Compound  Space group  Theory  Computed band-gap energy [eV]  experiment
2H-LaBr2  P63/mmc, #194  hybrid DFT (HSE06)  1.17  -
CaNiPb  P4/nmm, #129  hybrid DFT (HSE06)  0.00  -
K4ZnPu3O12  Im-3m, #229  DFT (r2SCAN)  0.37  -
TaV2  Cmcm  DFT-PBEsol  0.00  TaV2 (C-15, Fd-3m): band gap 0 eV (a metal, no gap)
infinite-layer SrCuO2  -  hybrid DFT (HSE06)  2.16  SrCuO2 (phase not stated): optical gap 1.8 eV
PtCr2O8  C2/m, #12  r²SCAN+rVV10  0.99  -
Au2CuIn  Pmmn, #59  hybrid DFT (HSE06)  0.00  -
Cd5TeS4  I-4m2  GW (G0W0 from r²SCAN)  1.70  CdS0.8Te0.2 (alloy): optical gap 2.0 eV (film, direct allowed transition, Tauc plot)